formula, symmetry, functional, result
gallium tantalate (GaTaO4), No. 12, r2SCAN, electron polaron coupling constant α 3.88; stabilisation energy of the electron polaron 327 meV; average ħω_LO 81 meV
BaSr4Au2O8, I4/mmm, r2SCAN, electron polaron coupling constant α 2.15; stabilisation energy of the electron polaron 96 meV; electron-polaron mass m_pol 0.83 m_0; hole polaron coupling constant (Froehlich alpha) 3.66; polaron binding energy for holes 167 meV; hole polaron effective mass 3.8 m_0
Ge1 N4 Si1 Zn2, No. 121, r2SCAN, electron polaron coupling constant α 0.548; stabilisation energy of the electron polaron 51 meV; electron-polaron mass m_pol 0.29 m_0; hole polaron coupling constant (Froehlich alpha) 1.41; polaron binding energy for holes 131 meV; hole polaron effective mass 2.1 m_0
tin(IV) sulfite (Sn(SO3)2), No. 14, r2SCAN, electron polaron coupling constant α 2.93; stabilisation energy of the electron polaron 173 meV; electron-polaron mass m_pol 1.6 m_0; hole polaron coupling constant (Froehlich alpha) 5.11; polaron binding energy for holes 314 meV; hole polaron effective mass 11 m_0
Ca1 Mg4 S5, No. 12, r2SCAN, electron polaron coupling constant α 1.82; stabilisation energy of the electron polaron 87 meV; electron-polaron mass m_pol 0.78 m_0; hole polaron coupling constant (Froehlich alpha) 2.43; polaron binding energy for holes 118 meV; hole polaron effective mass 1.8 m_0
Cd1 S4 Zn3, No. 215, r2SCAN, electron polaron coupling constant α 0.553; stabilisation energy of the electron polaron 22 meV; electron-polaron mass m_pol 0.21 m_0; hole polaron coupling constant (Froehlich alpha) 1.18; polaron binding energy for holes 48 meV; hole polaron effective mass 1.2 m_0
Br3 Nb1 Se1, No. 13, r2SCAN+rVV10 and r2SCAN, electron polaron coupling constant α 1.56; stabilisation energy of the electron polaron 32 meV; electron-polaron mass m_pol 1.9 m_0; hole polaron coupling constant (Froehlich alpha) 1.65; polaron binding energy for holes 34 meV; hole polaron effective mass 2.5 m_0
cesium heptafluoroxenate (CsXeF7), No. 198, r2SCAN, electron polaron coupling constant α 37.9; average ħω_LO 26 meV
strontium yttrium oxide (SrY2O4), No. 227, r2SCAN, electron polaron coupling constant α 2.08; stabilisation energy of the electron polaron 141 meV; electron-polaron mass m_pol 0.70 m_0; hole polaron coupling constant (Froehlich alpha) 4.03; polaron binding energy for holes 282 meV; hole polaron effective mass 4.6 m_0
sodium azide (NaN3), No. 12, r2SCAN, electron polaron coupling constant α 4.73; stabilisation energy of the electron polaron 197 meV; hole polaron coupling constant (Froehlich alpha) 7.00; average ħω_LO 40 meV
rock salt lead selenide, -, r2SCAN+rVV10 and r2SCAN, electron polaron coupling constant α 0.537; stabilisation energy of the electron polaron 9.9 meV; electron-polaron mass m_pol 0.16 m_0; hole polaron coupling constant (Froehlich alpha) 0.507; polaron binding energy for holes 9.4 meV; hole polaron effective mass 0.14 m_0
half-Heusler TiPtSn, -, r2SCAN, electron polaron coupling constant α 0.245; stabilisation energy of the electron polaron 7.0 meV; electron-polaron mass m_pol 0.74 m_0; hole polaron coupling constant (Froehlich alpha) 0.337; polaron binding energy for holes 9.7 meV; hole polaron effective mass 1.4 m_0